Computed values

Hf2 Sb1 Ti1 (P4/mmm) was studied in LDA (VWN), where its density of states within about 0.2 eV of the Fermi level equals 1.403 states/eV per atom, its mean Fermi velocity equals 2.068 10⁵ m/s and its largest spin moment on one atom equals 0.000 μB.

Within optB88-vdW, Ru2 Si1 (Fm-3m) (4 GPa) is found to have a density of states within about 0.2 eV of the Fermi level of 1.116 states/eV per atom and a mean Fermi velocity of 4.877 10⁵ m/s.

SnIrF6 (R-3) was studied in hybrid DFT (HSE06) (remark: doubtful: it relaxed to a cell whose proportions differ from the given one's by over 8%), where its density of states within about 0.2 eV of the Fermi level equals 0.351 states/eV per atom.

Within WC, Al3 Cu1 Rh1 (I4mm) is found to have a density of states within about 0.2 eV of the Fermi level of 0.388 states/eV per atom.

Within DFT (LDA), SrPdGe3 (I4mm) is found to have a density of states within about 0.2 eV of the Fermi level of 0.354 states/eV per atom.

Cd1 Cu1 Mg1 Se4 Zn1 (I-4) (2 GPa) was studied in DFT (PBEsol), where its density of states within about 0.2 eV of the Fermi level equals 0.604 states/eV per atom.

ordered ScSb0.2P0.8 (Immm) was studied in DFT (LDA), where its density of states within about 0.2 eV of the Fermi level equals 0.170 states/eV per atom.

Ge1 Ta1 V1 (I4/mmm) was studied in DFT (r2SCAN), where its density of states within about 0.2 eV of the Fermi level equals 0.766 states/eV per atom.

Ag1 Fe1 Ga2 Ir4 (P4/mmm) was studied in DFT (r2SCAN), where its density of states within about 0.2 eV of the Fermi level equals 0.441 states/eV per atom, its spin polarisation near the Fermi level equals -11.55 % and its largest spin moment on one atom equals 3.347 μB.

Within DFT (LDA), Ag1 Sc1 Zn6 (P4/mmm) is found to have a density of states within about 0.2 eV of the Fermi level of 0.290 states/eV per atom.

the (100) Hf2 Sc1 Zn9 surface (C2/m) (d_slab = 4.2 Å) was studied in DFT (r2SCAN), where its density of states within about 0.2 eV of the Fermi level equals 0.854 states/eV per atom.

Ge1 Lu2 Se1 (R-3m) was studied in hybrid DFT (HSE06), where its density of states within about 0.2 eV of the Fermi level equals 0.109 states/eV per atom, its shear modulus (Hill average) equals 49.87 GPa, its Young's modulus (Hill average) equals 120.9 GPa, its elastic constant C11 equals 132.6 GPa, its elastic constant C12 equals 37.04 GPa and its elastic constant C13 equals 40.99 GPa.

Within hybrid DFT (HSE06), TaRhPt2 (P4/mmm) is found to have a density of states within about 0.2 eV of the Fermi level of 0.140 states/eV per atom.

ordered Hg0.5Zn0.5PbBi2 (I-4) (cell parameters taken from HgZnSn2Bi4) was studied in hybrid DFT (HSE06), where its density of states within about 0.2 eV of the Fermi level equals 0.126 states/eV per atom.

Within PBEsol+SOC, Nb1 Re2 Zr1 (P4/mmm) (strained +1.12% in shear between [100] and [001]) is found to have a density of states within about 0.2 eV of the Fermi level of 0.604 states/eV per atom and a mean Fermi velocity of 5.158 10⁵ m/s.

Sn3Ge2 (Imm2) (at 2 GPa) was studied in AM05, where its density of states within about 0.2 eV of the Fermi level equals 0.085 states/eV per atom.